Calculated properties

At the DFT-PBEsol level, rock-salt SiC (Fm-3m) shows a volume of the unit cell of 66.10 Å³ and a number of atoms in the cell of 8.
According to DFT (LDA), monoclinic InGaAlPAs₂ (Cm) has a cell volume V of 276.4 Å³ and a number of formula units Z of 2.
According to DFT-r2SCAN, orthorhombic Ir₂NiAgAl₄ (Cmmm) has a unit cell volume (16 atoms) of 218.3 Å³ and a volume per atom of 13.64 Å³.
According to rMS-RPBEl, Sc4TeSe3 (Pm-3m) has a unit-cell volume of 177.4 Å³ and a number of formula units Z of 1.
According to DFT-r2SCAN, rhombohedral Sn₄HgSeTe₄ (R3m) has a unit cell volume (hexagonal axes, Z = 3) of 918.4 Å³.
According to r²SCAN+D3(BJ), orthorhombic TaMoS₃Se (Pmc2₁) has a unit cell volume (Z = 2) of 232.8 Å³.
At the DFT-r2SCAN level, tetragonal MgLaPt (P4/nmm) shows a unit cell volume (Z = 2) of 141.4 Å³.
According to DFT-r2SCAN, Cu2ZnSnSe4 (Fmm2) has a unit cell volume (Z = 4) of 740.1 Å³.
At the r²SCAN+D3(BJ) level, BiSb3Se3 (R-3m) shows a conventional cell volume (hexagonal axes) of 1218 Å³ and a number of formula units Z of 6.
According to DFT-r2SCAN, monoclinic NH₄GaBP₂O₈(OH) (P2₁/c) has a unit cell volume of 725.8 Å³, a number of formula units Z of 4 and a volume per atom of 9.550 Å³.
According to DFT-r2SCAN, LiLa2RuO6 (P21/c) has a unit cell volume of 245.4 Å³ and a number of formula units Z of 2.
According to DFT-r2SCAN, orthorhombic Nb₄CN₃ (Cmm2) has a unit cell volume (Z = 2) of 176.0 Å³.
According to optB86b-vdW, orthorhombic Hf₂N₂Se (Immm) has a unit cell volume (10 atoms) of 173.7 Å³ and a volume per atom of 17.37 Å³.
According to r²SCAN+rVV10, monoclinic HfSe₂Cl₂ (C2/m) has a conventional cell volume (Z = 4) of 489.0 Å³ and a volume per atom of 24.45 Å³.
According to DFT-r2SCAN, tetragonal Zr₅In₂Cd (I4/mmm) has a unit cell volume of 353.5 Å³ and a number of formula units Z of 2.
According to DFT-PBEsol, Ba2CaTeO6 (Fm-3m) has a unit cell volume of 586.2 Å³ and a number of atoms in the cell of 40.
At the PBEsol+D3 level, orthorhombic Ba₂AlInO₅ (Fmm2) shows a unit cell volume (36 atoms) of 549.7 Å³.
According to DFT-r2SCAN, hexagonal TiN (P6̄m2) has a volume of the conventional unit cell (2 atoms) of 19.65 Å³.
According to DFT (LDA), rhombohedral LaYGa₂O₆ (R32) has a unit cell volume (hexagonal axes, 30 atoms) of 334.1 Å³.
At the r²SCAN+D4 level, trigonal TeSe₂ (P3m1) shows a conventional cell volume (12 atoms) of 333.0 Å³ and a volume per atom of 27.75 Å³.
According to DFT-HSE06, Ir3PtSn8 (Pm-3m) has a unit cell volume (Z = 1) of 257.6 Å³ and a volume per atom of 21.47 Å³.
At the r²SCAN+D3(BJ) level, monoclinic HfZrSnS₂Te₃Se (Cm) shows a unit-cell volume of 514.4 Å³, a number of atoms in the cell of 18 and a volume per atom of 28.58 Å³.
According to DFT-PBEsol, trigonal GaInBN₃ (P3m1) has a unit-cell volume (6 atoms) of 64.94 Å³ and a volume per atom of 10.82 Å³.
According to WC, rhombohedral AgF₂H (R3̄m) has a cell volume (hexagonal axes, Z = 3) of 167.1 Å³.
According to DFT-r2SCAN, orthorhombic BaMgSn₂ (Cmcm) has a volume of the unit cell (Z = 4) of 507.5 Å³.
According to DFT-r2SCAN, orthorhombic KIrIn₂ (Cmcm) has a volume of the unit cell of 427.8 Å³, a number of formula units Z of 4 and a volume per atom of 26.74 Å³.
At the DFT-r2SCAN level, orthorhombic CoP shows a cell volume V of 90.40 Å³ and a number of atoms in the cell of 8.
According to DFT-PBEsol, monoclinic AgHgPTe₄ (Pc) has a volume of the conventional unit cell (Z = 2) of 408.3 Å³.
According to DFT-r2SCAN, rhombohedral In₂Al₅P₃As₄ (R3m) has a unit cell volume (hexagonal axes, Z = 3) of 978.3 Å³.
According to DFT-r2SCAN, tetragonal Mn₂Si₃O₈ (P4̄) has a volume of the unit cell of 886.6 Å³, a number of formula units Z of 5 and a volume per atom of 13.64 Å³.
According to SevenNet-l3i5 (machine-learned potential), monoclinic In₂AsSb (Cm) has a volume of the unit cell of 527.6 Å³ and a number of formula units Z of 4.
According to DFT-PBEsol, rhombohedral BaAl₂TiO₆ (R32) has a unit cell volume (hexagonal axes, Z = 3) of 322.6 Å³.